Computed values

r2SCAN predicts that rosiaite-type calcium metaantimonate has an enthalpy of formation of -2.1 eV/atom.
PET-OMat-S (machine-learned potential) predicts that Nb2HfC in P63/mmc has an enthalpy of formation of -0.3 eV/atom.
r2SCAN predicts that Ru3UB2 in P6/mmm has an enthalpy of formation of -0.5 eV/atom.
r2SCAN predicts that PbBiO2Br (lead bismuth oxybromide) in Amm2 has an enthalpy of formation of -1.3 eV/atom.
r2SCAN gives Heusler Pd2HfAl in Fm-3m an enthalpy of formation of -0.8 eV/atom.
r2SCAN+rVV10 gives In6Cd4Rb3 in I4/mmm an enthalpy of formation of -0.1 eV/atom.
r2SCAN predicts that WZ aluminum arsenide has an enthalpy of formation of -0.6 eV/atom. When AlAs (F-43m) is measured, the formation enthalpy is -27.8 kcal/mol (298 K).
r2SCAN gives Tl2Yb3H2 in I4/mmm an enthalpy of formation of -0.6 eV/atom.